Computed values

When MgNi11 (C2/m) is calculated with r2SCAN (remark: metallic, and in good metals electrons carry most of the heat), the B/G ratio is 2.00, the P-wave velocity VP is 6.12 km s⁻¹, the transverse sound velocity is 3.35 km s⁻¹, the Debye sound velocity vD is 3.74 km s⁻¹, the Debye characteristic temperature is 502 K and the minimum lattice thermal conductivity κ_min is 1.5 W/(m·K).

We ran r2SCAN+U on CrV2(PO4)3 (C2/c, #15) and found that its electron DOS effective mass is 13 m_0, its effective density of states in the conduction band at 300 K is 1.2e+21 cm^-3, its spacing of the two lowest conduction bands in the spin channel of the CBM is 0.08 eV, its effective mass of holes is 18 m_0, its DOS effective mass m*_DOS (holes) is 15 m_0 and its effective valence band density of states (300 K) is 1.4e+21 cm^-3.

We ran r2SCAN on GaAl2BP4 (P3m1, #156) (+1% biaxial strain in the (0001) plane) and found that its atomic volume is 19 Å³ per atom.

We ran r2SCAN+rVV10 on C20H10N4O2 (P-1, #2) (at 3 GPa) and found that its effective mass of electrons is 1.34 m_0.

When NiCoTeO6 (P42nm, #102) is calculated with r2SCAN+U, the magnetization is 0.39 T.

We ran r2SCAN+U on LiPu4F10 (P-1, #2) and found that its EFG tensor eigenvalue Vzz for Li is -0.02 ×10²¹ V/m².

When AgScInAl (Pmmm) is calculated with vdW-DF, the density of states N(E) averaged over approximately EF ± 0.2 eV is 0.558 states/eV per atom and the avg. Fermi velocity vF is 5.944 10⁵ m/s.

We ran r2SCAN on PdPt12Zn3 (P4/mmm, #123) and found that its density of electronic states at εF is 0.79 per eV per atom.

We ran r2SCAN on CaY2Mg6 (P6/mmm, #191) and found that its Mg–Mg nearest-neighbor distance is 2.96 Å, its Ca–Ca nearest-neighbor distance is 3.43 Å and its Y–Y nearest-neighbor distance is 3.43 Å.

When Sr2InGeTe5 (Cmc21, #36) is calculated with r2SCAN+rVV10, the EFG tensor eigenvalue Vzz for In is 6.61 ×10²¹ V/m², the In quadrupolar asymmetry parameter ηQ is 0.33, the In NQCC (absolute value) is 123 MHz, the highest-frequency In NQR line is 20.4 MHz, the EFG tensor eigenvalue Vzz for Ge is -6.29 ×10²¹ V/m² and the Ge quadrupolar asymmetry parameter ηQ is 0.09.

When Ni15PdSb4 (P4/mmm) is calculated with r2SCAN, the theoretical band-gap energy is 0.0 eV.

We ran r2SCAN on TlPd2S3 (P-3m1, #164) and found that its theoretical Eg (direct) is 0.73 eV and its theoretical electronic band gap Eg with SOC included is 0.68 eV.